DFT results

Al2O7V2 [C2/c, No. 15] / r2SCAN+U / elastic constant C46 6.0 GPa
Na4O12Ti5 [C2/m, No. 12] / r2SCAN meta-GGA / elastic constant C46 3.2 GPa
AuO8RuS2 [P-1, No. 2] / r2SCAN meta-GGA / elastic constant C11 99.4 GPa / elastic constant C12 39.6 GPa / elastic constant C13 41.0 GPa / elastic constant C22 101 GPa / elastic constant C23 23.8 GPa / elastic constant C33 62.9 GPa
CoFe3(PO4)4 [Pm] / r2SCAN+U / elastic constant C44 57.3 GPa / elastic constant C55 49.2 GPa / elastic constant C66 42.5 GPa / elastic constant C15 -2.7 GPa / elastic constant C25 -0.7 GPa / elastic constant C35 -1.6 GPa
Ir3PdGe4 [Pm] / r2SCAN meta-GGA / elastic constant C46 -4.1 GPa
Au3Sn2Te2 [C2/m, No. 12] / r2SCAN+rVV10 / elastic constant C46 3.3 GPa
F8Ge2Hf [C2/m, No. 12] / r2SCAN+rVV10 (remark: elastically unstable) / elastic constant C11 47.9 GPa / elastic constant C12 2.0 GPa / elastic constant C13 14.9 GPa / elastic constant C22 123 GPa / elastic constant C23 13.4 GPa / elastic constant C33 32.7 GPa
As3Bi4Te [Pm, No. 6] / r2SCAN+rVV10 / elastic constant C11 74.4 GPa / elastic constant C12 24.1 GPa / elastic constant C13 42.6 GPa / elastic constant C22 87.2 GPa / elastic constant C23 34.8 GPa / elastic constant C33 43.2 GPa
LaPtO3 [C2/m] / r2SCAN meta-GGA / elastic constant C46 -11.9 GPa
CrRh6W [P-6m2, No. 187] / r2SCAN meta-GGA / elastic constant C11 467 GPa / elastic constant C12 173 GPa / elastic constant C13 165 GPa / elastic constant C33 517 GPa / elastic constant C44 102 GPa
Cd3S2Te [Fdd2, No. 43] / r2SCAN+rVV10 and r2SCAN / elastic constant C11 79.0 GPa / elastic constant C12 35.2 GPa / elastic constant C13 49.4 GPa / elastic constant C22 80.1 GPa / elastic constant C23 49.3 GPa / elastic constant C33 65.9 GPa
YbBr2 [Pnnm] / r2SCAN+rVV10 / elastic constant C44 11.7 GPa / elastic constant C55 8.3 GPa / elastic constant C66 29.9 GPa
O3RuSr [C2/m, No. 12] / r2SCAN meta-GGA / elastic constant C46 0.4 GPa
C2CsO6Pr [P-1, No. 2] / r2SCAN meta-GGA / elastic constant C44 24.4 GPa / elastic constant C55 28.9 GPa / elastic constant C66 16.7 GPa / elastic constant C14 -7.6 GPa / elastic constant C15 3.7 GPa / elastic constant C16 0.7 GPa
Pt7Zn12 [Pbam, No. 55] / r2SCAN meta-GGA / elastic constant C11 226 GPa / elastic constant C12 128 GPa / elastic constant C13 104 GPa / elastic constant C22 227 GPa / elastic constant C23 96.5 GPa / elastic constant C33 350 GPa
Fe3Ir2Pt [P4/mmm, No. 123] / r2SCAN meta-GGA / elastic constant C11 410 GPa / elastic constant C12 82.3 GPa / elastic constant C13 206 GPa / elastic constant C33 326 GPa / elastic constant C44 150 GPa / elastic constant C66 88.4 GPa